r2SCAN predicts that LiErSe2 in R-3m has a strongest infrared line of 154 cm-1, a strongest infrared line's intensity of 809 km/mol, a total infrared intensity of 1562 km/mol and a highest polar longitudinal frequency of 319 cm-1.
r2SCAN+rVV10 gives orthorhombic As4 Cs7 Ta1 in Pmn2<sub>1</sub> a band centre from the valence band top (filled shells, As 4p) of -1.19 eV.
r2SCAN+rVV10 predicts that an Im-3m Na(100)/Fd-3m Pd<sub>13</sub>Te<sub>3</sub>(100) stack has a work of separation of 1.85 J/m², a shortest distance across of 2.68 Å and a contact potential of -2.06 eV.
r2SCAN gives trigonal Bi1 Ga1 O6 Se1 in P-31c a computed least direct gap of 2.63 eV and a computed band gap with spin-orbit coupling of 1.94 eV.
r2SCAN+rVV10 with HSE06 band edges gives O vacancy in Tl2TeO3 in P21/c (site 4e at 0.41 0.7 0.3) (remark: further charges may be stable) a zero phonon line (hole capture at charge +1) of 1.83 eV and a relaxation energy (hole capture at charge +1) of 1.91 eV.
r2SCAN gives cubic Ba21 O5 Si2 in Fd-3m a mean Bader charge (Ba) of 0.68 e, a mean Bader charge (Si) of -2.23 e and a mean Bader charge (O) of -1.48 e.
r2SCAN gives orthorhombic Rh2 Sc3 Si3 in Cmcm a resistivity times mean free path along worst axis of 41.4 ×10⁻¹⁶ Ω m².
r2SCAN predicts that La2PtNi3As4 in C222 has a density of states within about 0.4 eV of the Fermi level of 0.479 states/eV per atom.
PBEsol gives tetragonal Cs4 In4 Po1 Te3 in I4mm a formation energy of -0.53 eV/atom.
r2SCAN gives trigonal Ba4 Ir2 O9 in P-3m1 a highest vibration at Γ, without the longitudinal shift of 756 cm⁻¹.
r2SCAN predicts that the (1 1 1) orthorhombic Ca2 Ge1 Pd2 surface in Fdd2 has a surface energy of 0.94 J/m2.
r2SCAN gives monoclinic Ga2 Ta1 V2 in C2/m an electrons per atom (filled shells, Ta 5d) of 4.1, a band centre from the Fermi level (filled shells, Ta 5d) of -2.11 eV, an electrons per atom (filled shells, V 3d) of 3.9, a band centre from the Fermi level (filled shells, V 3d) of -1.40 eV, an electrons per atom (filled shells, Ga 4s) of 1.1 and a band centre from the Fermi level (filled shells, Ga 4s) of -6.91 eV.
HSE06 predicts that trigonal Cd1 Hg2 S1 Te2 in P3m1 has a computed least direct gap of 0.17 eV and a computed band gap with spin-orbit coupling of 0.00 eV.
r2SCAN gives the (1 1 1) monoclinic Au2 P3 surface in C2/m (Au termination above P and, on the other side, P termination above P and Au) a mean surface energy of 0.68 J/m² and a mean tensile surface stress averaged over directions of 0.5 N/m.
HSE06 gives tetragonal Ga2 Te3 in I-42d a computed least direct gap of 1.27 eV.
r2SCAN predicts that CaGe in Cmcm has an elastic constant (C11) of 104 GPa, an elastic constant (C12) of 25.1 GPa, an elastic constant (C13) of 26.7 GPa, an elastic constant (C22) of 96.6 GPa, an elastic constant (C23) of 27.5 GPa and an elastic constant (C33) of 105 GPa.
r2SCAN gives MnCo5Ga2 in I4/mmm a volume of 11.6 Å³/atom.
DD-RSH-CAM gives a H interstitial (H<sub>i</sub>) in orthorhombic La2 O5 Zn2 in Pnma a transition level above valence band (+1/-1) of 3.03 eV and a transition level below conduction band (+1/-1) of 1.69 eV.
r2SCAN with spin–orbit coupling predicts that tetragonal Fe1 Ni14 W1 in P4/mmm has a spin magnetisation of 0.71 T.
r2SCAN gives triclinic Cs1 H7 P4 in P1 a volume of 17.6 Å³/atom.
r2SCAN gives trigonal Al2 Si1 Sn1 Sr1 in P3m1 a nearest neighbours (Al–Si) of 2.56 Å, a nearest neighbours (Al–Sn) of 2.69 Å and a nearest neighbours (Sr–Si) of 3.22 Å.
r2SCAN with spin–orbit coupling gives Bi3O2Se3 in I4/mmm (remark: The undoped crystal's own electrons and holes change the coefficient by 10 μV/K or more up to 10¹⁹ per cm³ at 300 K, up to 10²⁰ at 600 K and up to 10²⁰ at 900 K, and the second set's often at heavier doping and lower temperature too. Those values, of which some even have their sign reversed, hang on the gap, and on giving electrons and holes the same relaxation time. r2SCAN usually makes a gap too narrow) a undoped Seebeck coefficient (a, 300 K) of -247 μV/K, a undoped Seebeck coefficient (a, 600 K) of -143 μV/K and a undoped Seebeck coefficient (a, 900 K) of -106 μV/K.
r2SCAN+U gives K3Co2F7 in C2 a highest phonon frequency of 530 cm-1, a highest longitudinal phonon frequency at gamma of 512 cm-1, a mean phonon frequency of 214 cm-1, a Debye temperature of the mean phonon frequency of 410 K, a widest phonon gap of 0 cm-1 and a zero point energy of 39.8 meV/atom.
r2SCAN+U+rVV10 predicts that monoclinic Cl4 Co1 K1 Na1 in P2<sub>1</sub>/m has a mean Bader charge (K) of 0.87 e, a mean Bader charge (Na) of 0.89 e, a mean Bader charge (Co) of 1.20 e and a mean Bader charge (Cl) of -0.74 e.
In the lab, Fe3Co (phase not stated) shows a saturation magnetisation of 2.504 T (298 K). r2SCAN predicts that Fe3Co in P4/mmm has a magnetisation of 2.48 T and a spin polarisation at Fermi level of -18 %.
r2SCAN gives Tl2Ge2O7 in C2/m a magnetic moment of 0.00 μB/atom.
LDA predicts that Ti<sub>2</sub>AlN MAX phase (-1% uniaxial strain parallel to [1-100]) has a volume of 12.5 Å³/atom.
r2SCAN+rVV10 predicts that trigonal Br6 K1 Re1 Tl1 in P-31c has a sizes of spin moments (with spin-orbit coupling, Re) of 1.90 μB.
r2SCAN gives orthorhombic Cd1 In1 N1 O1 in Pmc2<sub>1</sub> a lowest optical phonon at the zone centre (negative if imaginary) of 60.58 cm⁻¹.
r2SCAN predicts that B2 MgPd has a states at the Fermi level of 0.40 per eV per atom.
HSE06 with spin–orbit coupling predicts that hole-type charge carriers in monoclinic As4 Hf2 Ni2 Pd2 Ti1 in Pm has a Seebeck coefficient at 300 K (doping 1e+18 per cm³) of 0 μV/K, a Seebeck coefficient at 300 K (doping 1e+19 per cm³) of 1 μV/K, a Seebeck coefficient at 300 K (doping 1e+20 per cm³) of 11 μV/K and a Seebeck coefficient at 300 K (doping 1e+21 per cm³) of 29 μV/K.
r2SCAN+rVV10 with HSE06 band edges predicts that S substituting for Cl (S<sub>Cl</sub>) in orthorhombic Cl2 I2 Ta1 in Immm (in equilibrium with the competing phases the host would decompose into) has a formation energy with Fermi level in mid gap of 1.64 eV.